Simulation summary

compound  symmetry  system  theory  BEEF-vdW energy relative to the mixture of competing phases [meV atom⁻¹]
AsLi2Pt  #216  compare: mixture  BEEF-vdW against the same mixture  60